Computed values

Ba6Si2Sb [Immm] was studied in r2SCAN, where its total spin moment equals 0.59 μB per formula unit.